Simulation summary

cobalt antimony sulfide (P2_13) was studied in r2SCAN, where its unit cell volume equals 198.5 Å³, its number of formula units Z equals 4 and its volume per atom equals 16.54 Å³. LaAu2 (I4/mmm) was studied in r²SCAN+rVV10, where its unit-cell volume (Z = 2) equals 140.6 Å³.